First-principles data

| crystal | space group | theory | remark | result | experiment |
|---|---|---|---|---|---|
| Pu2PaRb2S6 | C2/m | r2SCAN+rVV10 | - | a-axis electron effective mass 11 m_0; electron effective mass along b 21 m_0 | - |
| Ga6YCa2 | P6/mmm | r2SCAN meta-GGA | - | shear elastic modulus 48.0 GPa; elastic modulus 114 GPa; Poisson ratio (ν) 0.19; theoretical density 4.91 g/cm³; K 57.8 GPa; universal anisotropic index 0.55 | - |
| WMgSr2O6 | C2/m | HSE06 hybrid DFT | - | calculated energy band gap 4.5 eV | WMgSr2O6 (I4/m): optical gap = 3.6 eV (onset of absorption, approximate) |
| La8IrPt2C | P2/m | r2SCAN meta-GGA | - | ρ × λ (worst axis) 44.1 ×10⁻¹⁶ Ω m² | - |
| Fe3MnTe4 | Cm | r2SCAN meta-GGA | - | phonon free energy at 50 K 24 meV/atom; phonon free energy at 100 K 18 meV/atom; phonon free energy at 200 K -8 meV/atom; phonon free energy at 298 K -44 meV/atom; phonon free energy at 600 K -200 meV/atom; phonon free energy at 1000 K -466 meV/atom | - |
| MgBiSrBaO6 | F-43m | HSE06 hybrid DFT | - | calculated band gap in one spin channel 3.34 eV | - |
| RbSrRu2O8 | C2/m | HSE06 hybrid DFT | - | calculated band gap in one spin channel 3.99 eV | - |
| Al4CoCa2Ge2 | I4/mmm | r2SCAN meta-GGA | - | principal component of the electric field gradient at the calcium site 1.06 ×10²¹ V/m²; (Vxx − Vyy)/Vzz at the Ca site 0.00; Ca NQCC (absolute value) 1.05 MHz; highest NQR transition frequency for Ca 0.224 MHz; principal component of the electric field gradient at the cobalt site -0.95 ×10²¹ V/m²; (Vxx − Vyy)/Vzz at the Co site 0.00 | - |
| KIn3Cr2O14H6 | R-3m | HSE06 hybrid DFT | - | electronic part of the relative permittivity (εel) 3.01; index of refraction 1.73; birefringence 0.021; normal-incidence reflectivity from ε∞ 0.072; optical polarizability 29.9 Å³ per formula unit | - |
| SnHgCuAgTe4(1 1 2) | I-4 | r2SCAN+rVV10 | - | γ_surf 0.4 J/m2 | - |
| SnSc2Sb | R-3m | SevenNet-0 (machine-learned potential) | doubtful: it relaxed to a cell whose proportions differ from the given one's by over 8%; without LO-TO splitting | highest optical phonon frequency at Γ 208 cm⁻¹ | - |
| Pd3NiTl2Se6 | P-3m1 | r2SCAN meta-GGA | - | mean energy of the filled palladium 4d states measured from the valence band edge -3.15 eV; per-atom electron population of the occupied Se(4p) states 4.4; mean energy of the filled selenium 4p states measured from the valence band edge -3.17 eV | - |